DFT results

Calculations on monoclinic Ca2YPt (P21/c, No. 14) with DFT (r2SCAN) yield a density of 4.89 g/cm³, a cohesive energy of 4.16 eV/atom and a states at Fermi level of 0.881 per eV per atom.
With DFT (r2SCAN), we obtain for tetragonal NbAs (I41md, No. 109) a density of 7.92 g/cm³, an energy above competing phases of -107 meV/atom, a cohesive energy of 5.44 eV/atom and a states at Fermi level of 0.06 per eV per atom. As measured, NbAs (I41md) has a density of 7.93 g/cm³ (tetragonal).
With DFT (r2SCAN), we obtain for tetragonal Ba2NiH5 (I4mm, No. 107) a density of 4.58 g/cm³, an energy above competing phases of 1 meV/atom and a cohesive energy of 3.08 eV/atom.
Calculations on trigonal LuRhI (P-3m1, No. 164) with r2SCAN+rVV10 yield a density of 8.09 g/cm³, an energy above competing phases of 97 meV/atom, a cohesive energy of 5.03 eV/atom and a states at Fermi level of 0.16 per eV per atom.
With DFT (PBEsol), we obtain for cubic ordered ZnTe0.75S0.25 (P-43m, No. 215) a density of 5.487 g/cm³, a mean distance to the nearest neighbour of 2.471 Å, a lattice constant a of 5.894 Å, a mean distance from Te to its 4 nearest neighbours of 2.612 Å and a mean distance from S to its 4 nearest neighbours of 2.386 Å.
Calculations on MgNiH2 (P4/mmm) with DFT (r2SCAN) yield a density of 4.19 g/cm³, an energy above competing phases of 58 meV/atom, a cohesive energy of 2.96 eV/atom and a states at Fermi level of 0.17 per eV per atom.
Calculations on triclinic CaGe2O5 (P-1, No. 2) with DFT (PBE) yield a density of 4.65 g/cm³, an energy above competing phases of 6 meV/atom and a cohesive energy of 5.17 eV/atom. Measurements on CaGe2O5 (phase not stated) find a density of 4.86 g/cm³.
Calculations on orthorhombic Rb2CdO2 (Pbcn, No. 60) with DFT (r2SCAN) yield a density of 4.94 g/cm³, an energy above competing phases of -23 meV/atom and a cohesive energy of 2.90 eV/atom.
With DFT (r2SCAN), we obtain for cubic PbOsO3 (Fd-3m, No. 227) a density of 10.70 g/cm³, a cohesive energy of 5.02 eV/atom and a states at Fermi level of 0.47 per eV per atom.
With r2SCAN+D4, we obtain for triclinic As3SeS5I (P-1, No. 2) a density of 3.45 g/cm³ and an energy above competing phases of 96 meV/atom.
Calculations on trigonal U9C3P2S4 (P-3m1, No. 164) with DFT (r2SCAN) yield a density of 10.89 g/cm³, a cohesive energy of 6.19 eV/atom and a states at Fermi level of 0.97 per eV per atom.
With DFT (r2SCAN), we obtain for orthorhombic Al(OH)3 (P212121, No. 19) a density of 2.77 g/cm³, an energy above competing phases of -6 meV/atom and a cohesive energy of 4.61 eV/atom. Experimentally, Al(OH)3 (P21/c) has a cohesive energy of 716.42 kcal/mol, or 4.4381 eV per atom (enthalpy of atomisation at 298.15 K). Experimentally, Al(OH)3 (hydrargillite, P21/c) has a density of 2.4 g/cm³.
With r2SCAN+U, we obtain for monoclinic Li2V3WO8 (C2/m, No. 12) a density of 5.29 g/cm³ and an energy above competing phases of 28 meV/atom.
With r2SCAN+rVV10, we obtain for orthorhombic KAgF3 (Pnma, No. 62) a density of 4.37 g/cm³.
Calculations on Sc2FeIr5B2 (P4/mbm) with DFT (PBE) yield a density of 13.91 g/cm³, an energy above competing phases of -59 meV/atom, a cohesive energy of 6.94 eV/atom and a states at Fermi level of 0.35 per eV per atom.
Calculations on YFe6Co6 (Immm) with DFT (PBE) yield a density of 7.88 g/cm³, an energy above competing phases of 13 meV/atom, a cohesive energy of 4.99 eV/atom and a states at Fermi level of 0.97 per eV per atom.
With DFT (r2SCAN), we obtain for tetragonal Zr2Ag2Al (I4/mmm, No. 139) a density of 7.44 g/cm³, an energy above competing phases of 36 meV/atom, a cohesive energy of 4.38 eV/atom and a states at Fermi level of 0.54 per eV per atom.
Calculations on hexagonal Li6Rh2Sn (P6/mmm, No. 191) with DFT (r2SCAN) yield a density of 4.66 g/cm³, a cohesive energy of 2.88 eV/atom and a states at Fermi level of 0.42 per eV per atom.
Calculations on Cs2Pt3S4 (Fmmm) with DFT (PBE) yield a density of 6.30 g/cm³, an energy above competing phases of -35 meV/atom and a cohesive energy of 4.13 eV/atom.
With DFT (r2SCAN), we obtain for BaSr2Ca4Hg (P4/mmm) a density of 3.16 g/cm³, an energy above competing phases of 36 meV/atom, a cohesive energy of 1.94 eV/atom and a states at Fermi level of 1.08 per eV per atom.
Calculations on hexagonal CuS with r2SCAN+rVV10 yield a density of 4.80 g/cm³, a cohesive energy of 3.89 eV/atom and a states at Fermi level of 0.27 per eV per atom. When CuS (P63/mmc) is measured, the density is 4.64 g/cm³ (covellite, 294.35 K, natural mineral) and the cohesive energy is 668 kJ/mol (heats of formation).
Calculations on triclinic NaBiTi2O6 (P1, No. 1) with DFT (r2SCAN) yield a density of 5.82 g/cm³ and a cohesive energy of 5.62 eV/atom. Measurements on Na0.5Bi0.5TiO3 (alloy, rhombohedral perovskite, R3c) find a density of 6.01 g/cm³ (ceramic, X-ray density, powder XRD Rietveld).
With DFT (r2SCAN), we obtain for orthorhombic CaNb2O4 (Pnnm, No. 58) a density of 5.48 g/cm³, an energy above competing phases of 53 meV/atom and a cohesive energy of 6.63 eV/atom.
With r2SCAN+rVV10, we obtain for trigonal Cu2HfS2Cl2 (P-3m1, No. 164) a density of 5.25 g/cm³, an energy above competing phases of 101 meV/atom and a cohesive energy of 4.55 eV/atom.